First-principles data

r2SCAN run on Zr4Fe2Al5 (No. 10) finished: average Bader volume of Zr = 15.9 Å3, average Bader volume of Fe = 17.7 Å3, average Bader volume of Al = 20.1 Å3